First-principles data

Calculations on lanthanum pentaborate (LaB5O9) (P21/c) with r2SCAN meta-GGA yield a vibrational frequency with the highest IR intensity of 963 cm-1, an intensity of the strongest IR band of 2011 km/mol, a total IR intensity of 14601 km/mol and an ω_LO,max of 1488 cm-1. With HSE06 hybrid DFT, we obtain for LiBeSb (P63mc) a calculated band gap of 1.30 eV. Calculations on Ba2PdZn4Ga3 (P-4m2) with r2SCAN meta-GGA yield a number of electrons in occupied 4s states per Ga atom of 1.6, a normalized first moment of the occupied Ga 4s projected density of states about E_F of -6.02 eV, a number of electrons in occupied 4p states per Ga atom of 3.2 and a normalized first moment of the occupied Ga 4p projected density of states about E_F of -2.06 eV. Calculations on niobium diphosphide (NbP2) (C2/m) with r²SCAN + SOC (remark: The undoped crystal's own electrons and holes change the coefficient by 10 μV/K or more up to 10²⁰ per cm³ at 300 K, up to 10²¹ at 600 K and up to 10²¹ at 900 K, and the second set's often at heavier doping and lower temperature too. Those values, of which some even have their sign reversed, hang on the overlap, and on giving electrons and holes the same relaxation time. r2SCAN can close a real gap. HSE06 gives these bands no gap) yield an electrical conductivity per relaxation time σ/τ of the undoped material in its most conductive direction at room temperature of 41 ×10¹⁸ per Ω m s, an electrical conductivity per relaxation time σ/τ of the undoped material in its most conductive direction at 600 K of 47 ×10¹⁸ per Ω m s, an electrical conductivity per relaxation time σ/τ of the undoped material in its most conductive direction at 900 K of 57 ×10¹⁸ per Ω m s, an intrinsic conductivity per relaxation time σ/τ at room temperature along the second most conductive axis of 14 ×10¹⁸ per Ω m s, an intrinsic conductivity per relaxation time σ/τ at 600 K along the second most conductive axis of 17 ×10¹⁸ per Ω m s and an intrinsic conductivity per relaxation time σ/τ at 900 K along the second most conductive axis of 25 ×10¹⁸ per Ω m s. Calculations on ScCrNi4 (F-43m) with r2SCAN meta-GGA yield an atomic volume of 12.8 Å³/atom. Calculations on PtS2 on MoSeTe with r²SCAN+rVV10 yield an interfacial binding energy (E_b) of 16.04 meV Å⁻², a separation between the two sheets of 3.637 Å and an interface dipole potential step of 0.174 eV. With r²SCAN+rVV10, for the best-conducting or the mean polarisation, we obtain for Li3YIn4 (Im-3m) (remark: above a zero of ε1 at 0.53 eV that is too damped to count) a lowest plasmon energy (best-conducting or mean polarization) of 12.05 eV. Calculations on ScCoRhGa (F-43m) with r2SCAN meta-GGA yield a shear modulus G of 73.9 GPa, an elastic modulus of 190 GPa, a Poisson's coefficient ν of 0.28, a mass density of 8.12 g/cm3, a bulk modulus −V(∂P/∂V) of 144 GPa and a universal anisotropy of 0.25. With r²SCAN+rVV10, we obtain for tetragonal Ti5Si4 (001)/SiC (100) [F-43m] a minimum atom–atom distance between film and substrate of 1.89 Å. Calculations on In4NAs2Sb (R3m) with GGA-PBEsol yield a DOS near E_F (about ±0.2 eV) of 0.118 states/eV per atom. With r²SCAN+rVV10 shifted to the HSE06 gap, we obtain for C20H26N4O6S2 (P-1) a refractive index at 589 nm in a direction 31° from the a axis of 1.56, a real part of the refractive index for E ∥ c at 589 nm of 1.88 and a refractive index at 589 nm for light polarized at 29° to b of 2.36. Calculations on cubic Co2MnSi (111)/cubic CdF2 (111) with r²SCAN+rVV10 with HSE06 band edges (remark: this method failed a lab check: a barrier's change between two metals on one substrate) yield a Schottky barrier to the conduction band of 0.19 eV and a Schottky barrier to the valence band of 5.04 eV. Calculations on LiLaGe (P-62m) with r2SCAN meta-GGA yield an average Bader volume per Li atom of 4.0 Å3, an average Bader volume per La atom of 25.5 Å3 and an average Bader volume per Ge atom of 42.2 Å3. With HISS, we obtain for the (110) surface of Mn2FeAs (F-43m) (6.0 Å film) a calculated band gap of 0.00 eV. With r2SCAN meta-GGA, we obtain for La2Ni2Zn3Al (Cm) a calculated band gap of 0.00 eV. With r²SCAN with HSE06 band edges, we obtain for nitrogen substituting for sulfur in AgCuAl2S4 (I-42m) (remark: further charges may be stable) a PL band width W(300 K) for electron capture by the 0 state of 0.29 eV. Calculations on Si<sub>27.5</sub>Y<sub>3.7</sub>P<sub>2.3</sub>O<sub>66.4</sub> glass with r2SCAN meta-GGA (remark: a learned potential made the glass) yield a static k value of 4.832. With r²SCAN+U+rVV10, we obtain for Rb3Mn2I2Br5 (I4/mmm) a closest Mn–Br contact distance of 2.68 Å, a closest Mn–I contact distance of 2.86 Å and a closest Rb–Br contact distance of 3.58 Å. With r2SCAN meta-GGA, we obtain for MnInAlS4 (I-4) an average Bader volume per Mn atom of 14.2 Å3, an average Bader volume per In atom of 18.6 Å3, an average Bader volume per Al atom of 5.3 Å3 and an average Bader volume per S atom of 31.1 Å3. With r2SCAN meta-GGA, we obtain for orthorhombic ZnSb (Pbca) (at 300 K) a lattice thermal conductivity of 2.6 W/m-K, a lattice thermal conductivity κ_l in the absence of isotopic disorder of 2.6 W/m-K, a κ_lat (grain size 100 nm) of 1.3 W/m-K, a phonon thermal diffusivity of 1.6 mm²/s, a volumetric heat capacity at constant volume of 1.64 MJ/(m³ K) and a heat-capacity-weighted anharmonic phonon linewidth as a percentage of frequency of 4.6. In experiments on it, the thermal conductivity is 1.6 W/(m K) (thermoelectric material). With r2SCAN meta-GGA, we obtain for sodium orthothioborate (Na3BS3) (C2/c) an energy above the convex hull of 0.0 meV per atom, an atomization energy per atom of 3.74 eV atom⁻¹ and a mass density of 2.04 g/cm3. With HSEsol, we obtain for MgY2Ni9 (R3m) a calculated band gap of 0.00 eV. Calculations on Ag3Au12Al (P4/mmm) with r2SCAN meta-GGA yield a DOS at the Fermi level (SOC included) of 0.31 per eV per atom. With r²SCAN+rVV10, we obtain for CsNdCdTe3 (Cmcm) an electron effective mass of 0.59 m0. With GGA-PBEsol, we obtain for RbCs4AuP2 (R-3m) an atomic volume of 35.7 Å³/atom. Calculations on a selenium monovacancy in chalcopyrite silver gallium selenide with HSE06 hybrid DFT yield an E(2+/0) - E_VBM of 0.68 eV, an E_CBM - E(2+/0) of 0.72 eV, an E(0/-) - E_VBM of 1.32 eV and an E_CBM - E(0/-) of 0.08 eV. With r²SCAN with HSE06 band edges, we obtain for phosphorus substituting for silicon in La4SiO8 (Pnma) (in the growth that favours it most) an energy of formation for net charge +1 with the electron chemical potential at the VBM of -3.18 eV and an energy of formation for net charge -1 with the electron chemical potential at the VBM of 5.45 eV. With optPBE-vdW, we obtain for Sb substituting for Te (site 3 of 4) in Cd6SSeTe4 (P3m1) (1 in 12) (remark: doubtful: the moment doesn't fit the electron count, so bands are partly filled on this k-mesh) a calculated highest occupied to lowest unoccupied eigenvalue gap of 0.000 eV. Calculations on Ti6IrSb (Pm-3) with r2SCAN meta-GGA yield an elastic constant C11 of 231 GPa, an elastic constant C12 of 100 GPa and an elastic constant C44 of 39.2 GPa. With r²SCAN with HSE06 band edges, we obtain for a sulfur interstitial in Ta2Ni3S8 (Pbam) an emission bandwidth at room temperature for hole capture by a center of charge +1 of 0.25 eV. With r²SCAN+rVV10 with HSE06 band edges, we obtain for Cr (110) in contact with LaAlO3 (11−20) (rhombohedral perovskite structure) a Schottky barrier to the conduction band of 1.11 eV. Calculations on K2Ta2O3F6 (Pnma) with r2SCAN meta-GGA yield a heat of formation of -3.37 eV atom⁻¹.